r2SCAN predicts that the Hf-Au-Sn compound Hf₅AuSn₃ [P6₃/mcm] (NSP calculation) has a volume of 21.0 Å³ per atom.
r²SCAN+rVV10 predicts that ZrHf₂S₂Se₄ [C2] has a volume of 24.5 Å³ per atom.
PBEsol predicts that Cd2Sn3O8 [C2/m] (at 1.5 GPa) has a volume of 13.4 Å³ per atom.
r2SCAN predicts that the lithium titanium lead oxide LiTiPb₂O₆ [I4/m] has a volume of 11.8 Å³ per atom.
r2SCAN predicts that Sb3O(PO4)3 [P21/m] has a volume of 15.6 Å³ per atom.
r2SCAN gives La2TiPt3Ga4 [P-4m2] a volume of 19.8 Å³ per atom.
r2SCAN predicts that La6Cu2Al [Immm] has a volume of 30.2 Å³ per atom.
r²SCAN+rVV10 gives the silver titanium selenide Ag₃TiSe₄ [P4̄3m] a volume of 29.1 Å³ per atom.